[MACE-MPA-0 (machine-learned potential)] TaGeSi (P4mm): cell volume V (12 atoms) = 186.5 Å³
[hybrid DFT (HSE06)] Cu1 Ga1 Se4 Si1 (No. 82): unit cell volume = 330.4 Å³, number of formula units Z = 2